Calculated properties

According to r²SCAN+rVV10, LiSrGa2AlN4 [P42/m] has a magnetic moment of 0.00 μB/formula unit. At the DFT-r2SCAN level, MgInGaO4 [Imma] shows a magnetic moment of 0.00 μB/formula unit. According to r²SCAN+rVV10, GaSbO4 [P21/c] has a magnetic moment of 0.00 μB/formula unit. At the r²SCANh level, KMgP [P4/nmm] shows a magnetic moment of 0.00 μB/formula unit. At the DFT-r2SCAN level, LaNiO3 [C2/c] (remark: doubtful; another spin order may be lower) shows a magnetic moment of 1.0 μB/formula unit. At the DFT-r2SCAN level, IrPS [Pca21] shows a magnetic moment of 0.00 μB/formula unit. According to WC, Co2NiMgN [P4/mmm] (remark: another spin order may be lower) has a magnetic moment of 2.12 μB/formula unit. At the r²SCAN+D4 level, BrCl [P4122] shows a magnetic moment of 0.00 μB/formula unit. At the DFT-r2SCAN level, NaInTe2 [I-42d] shows a magnetic moment of 0.00 μB/formula unit. According to DFT-PBEsol, ScHfCoZn [P4mm] has a magnetic moment of 0.26 μB/formula unit. At the r²SCAN+rVV10 level, Fe5Al6 [I4/mmm] shows a magnetic moment of 0.00 μB/formula unit. According to DFT-r2SCAN, Ti2Fe2Rh2InAl [P-4m2] has a magnetic moment of 0.00 μB/formula unit. According to r²SCAN+rVV10, Ti2Ni2Sn [P42/mnm] has a magnetic moment of 0.00 μB/formula unit. According to AM05, Hf4Mn [Ibam] (remark: doubtful: the smearing may have much effect on the result) has a magnetic moment of 0.22 μB/formula unit. According to r²SCAN+U, TlNpTaO6 [Imma] has a magnetic moment of 0.00 μB/formula unit. At the DFT-r2SCAN level, Ba8Ag2Au [C2/m] shows a magnetic moment of 0.56 μB/formula unit. According to WC, BiFeO3 [R3c] (remark: other calculations of this phase find no net moment) has a magnetic moment of 2.83 μB/formula unit. At the DFT (LDA) level, Fe6AlSi [P4/mmm] shows a magnetic moment of 13.23 μB/formula unit. At the MVS level, MgMn2HgSTe3 [Pm] (remark: not the ground state) shows a magnetic moment of 10.00 μB/formula unit. According to DFT-r2SCAN, Sm2Mo2O7 pyrochlore (remark: 4f moments left out) has a magnetic moment of 4.00 μB/formula unit. At the DFT-PBEsol level, LaCdTiNbO7 [Imma] shows a magnetic moment of 0.00 μB/formula unit. According to HSE06+D3, zinc-blende GaN [F-43m] has a magnetic moment of 0.00 μB/formula unit. According to DFT-r2SCAN, ZrRu3C [Pm-3m] has a magnetic moment of 0.00 μB/formula unit. According to DFT-r2SCAN, C40 WAl2 has a magnetic moment of 0.00 μB/formula unit. At the r²SCAN+U level, Tl2TaWO6 [Imma] shows a magnetic moment of 0.57 μB/formula unit. According to DFT-r2SCAN, LiSn2N3 [Cmc21] has a magnetic moment of 0.00 μB/formula unit. According to DFT-r2SCAN, Cu2Ga5O2N [P21/c] has a magnetic moment of 0.00 μB/formula unit. At the DFT-r2SCAN level, Nb2MoB2 [P4/mbm] shows a magnetic moment of 0.00 μB/formula unit. At the r²SCAN+rVV10 level, Cs2KSmCl6 [Fm-3m] (remark: 4f moments left out) shows a magnetic moment of 0.00 μB/formula unit. At the DFT-r2SCAN level, AgAuTe2Se2 [P2/c] shows a magnetic moment of 0.00 μB/formula unit. At the DFT (LDA) level, NpPd2Ge2 [I4/mmm] (remark: other calculations of this phase find no net moment) shows a magnetic moment of 3.80 μB/formula unit. At the DFT-PBE level, KErTe2 [R-3m] (remark: 4f moments left out) shows a magnetic moment of 0.00 μB/formula unit.